Simulation summary

monoclinic FeCH3PO3·H2O (#4); r2SCAN+rVV10; monolayer thickness t (top to bottom atomic plane) 7.90 Å; monolayer strain on release from the crystal 0.0 %; bulk interlayer spacing 8.60 Å; minimum interatomic separation between neighbouring layers 2.42 Å
trigonal Mn2PdTe6 (#162); r2SCAN+rVV10; monolayer thickness t (top to bottom atomic plane) 3.11 Å; monolayer strain on release from the crystal -4.1 %; bulk interlayer spacing 5.65 Å; minimum interatomic separation between neighbouring layers 3.57 Å
SiP (R3m); r2SCAN+rVV10; monolayer thickness t (top to bottom atomic plane) 4.36 Å; monolayer strain on release from the crystal 0.0 %; bulk interlayer spacing 7.69 Å; minimum interatomic separation between neighbouring layers 3.90 Å
monoclinic CeYC2Br2 (#8); r2SCAN+rVV10; monolayer thickness t (top to bottom atomic plane) 6.77 Å; monolayer strain on release from the crystal 0.0 %; bulk interlayer spacing 9.91 Å; minimum interatomic separation between neighbouring layers 3.86 Å
Sn2TeI2 (R-3m); r2SCAN+rVV10; monolayer thickness t (top to bottom atomic plane) 7.41 Å; monolayer strain on release from the crystal 0.0 %; bulk interlayer spacing 10.69 Å; minimum interatomic separation between neighbouring layers 4.18 Å
orthorhombic LuSAt (#59); r2SCAN+rVV10; monolayer thickness t (top to bottom atomic plane) 6.70 Å; bulk interlayer spacing 9.38 Å; minimum interatomic separation between neighbouring layers 4.29 Å
monoclinic ordered SnTe0.5Se1.5 (#6); r2SCAN+rVV10; monolayer thickness t (top to bottom atomic plane) 3.38 Å; bulk interlayer spacing 6.37 Å; minimum interatomic separation between neighbouring layers 3.76 Å
orthorhombic Co2Se (#63); r2SCAN+rVV10; monolayer thickness t (top to bottom atomic plane) 4.77 Å; bulk interlayer spacing 7.32 Å; minimum interatomic separation between neighbouring layers 3.63 Å
orthorhombic NiCoTe2 (#72); r2SCAN+rVV10; monolayer thickness t (top to bottom atomic plane) 3.43 Å; bulk interlayer spacing 6.17 Å; minimum interatomic separation between neighbouring layers 3.82 Å
rhombohedral HfHSBr (#160); r2SCAN+rVV10; monolayer thickness t (top to bottom atomic plane) 3.51 Å; monolayer strain on release from the crystal 0.0 %; bulk interlayer spacing 6.61 Å; minimum interatomic separation between neighbouring layers 3.72 Å
orthorhombic Y3AlC3 (#51); r2SCAN+rVV10; monolayer thickness t (top to bottom atomic plane) 9.89 Å; bulk interlayer spacing 9.96 Å; minimum interatomic separation between neighbouring layers 3.27 Å